According to r2SCAN meta-GGA, triclinic SrCu(SO₄)₂ in P1̄, #2 has a vibrational free energy at 50 K of 89 meV atom⁻¹, a vibrational free energy at 100 K of 87 meV atom⁻¹, a vibrational free energy at 200 K of 77 meV atom⁻¹, a vibrational free energy at 298 K of 60 meV atom⁻¹, a vibrational free energy at 600 K of -22 meV atom⁻¹ and a vibrational free energy at 1000 K of -183 meV atom⁻¹. At the r2SCAN+rVV10 level, monoclinic Bi₂InSe₄Cl in C2/m, #12 shows a bandgap pressure coefficient α_P of -82.9 meV/GPa, a computed band-gap deformation potential dE_g/d ln V of 2.39 eV, a computed change in the smallest direct energy gap per unit volumetric strain of 1.83 eV and a modulus of hydrostatic compression of 28.8 GPa.